According to r2SCAN+D3(BJ)-ATM, a two-dimensional structure of ThOI$_2$ (space group R3m) (4 ML) has a cleaving energy of 0.21 J m⁻².

At the r2SCAN+D3(BJ) level, a two-dimensional structure of WTaO$_4$ (space group Cm) (2 ML) shows a cleaving energy of 0.46 J m⁻².

At the r2SCAN+D3(BJ) level, a sheet of YBr3 (space group R-3) (4 layers) shows a cleaving energy of 0.17 J m⁻².

At the r2SCAN+D3(BJ) level, a two-dimensional structure of ReWSe$_4$ (space group Pmmn) (2 ML) shows a cleaving energy of 0.49 J m⁻².